Calculated properties

Task: estimate the r²SCAN+D4 result for BiSbS3 (space group C2/m, #12).
Answer: total magnetic moment 0.00 μB/formula unit

Task: estimate the r2SCAN meta-GGA result for TlCl (space group P63/mmc).
Answer: net magnetic moment 0.00 μB/formula unit

Q: What does r2SCAN meta-GGA give for Ni5MgP2 (space group Immm, #71)?
A: The magnetic moment is 0.00 μB/formula unit.

Task: estimate the r2SCAN meta-GGA result for Ga16Co47Nb (space group Fmm2, #42).
Answer: total magnetic moment 78.37 μB/formula unit

Q: What does r²SCAN+rVV10 give for BaSiSe3 (space group C2/m, #12)?
A: The magnetic moment per formula unit is 0.00 μB.

Q: What does r²SCAN+rVV10 give for BaCuZnGe2 (space group I-4m2)?
A: The total spin moment is 0.00 μB/formula unit.

Q: What does DFT (PBEsol) give for CrHf2N (space group P-3m1, #164)?
A: The net moment is 0.00 μB per formula unit.

Q: What does HSEsol give for VCaO2 (space group R-3m, #166) (remark: not the ground state)?
A: The total spin moment is 3.0 μB per formula unit.

Task: estimate the r²SCANh result for Cu3MgFe2O8 (space group C2/m).
Answer: net moment per formula unit 5.00 μB

Task: estimate the HSE06 hybrid DFT result for Ag2Zn2W2O9 (space group P-3c1).
Answer: total magnetic moment 0.00 μB per formula unit

Task: estimate the r2SCAN meta-GGA result for SnZnNa2O4 (space group P2/m, #10).
Answer: total spin moment 0.00 μB/formula unit

Q: What does r2SCAN meta-GGA give for CrB-type vanadium monoboride (space group Cmcm, #63)?
A: The total magnetic moment is 0.00 μB/formula unit.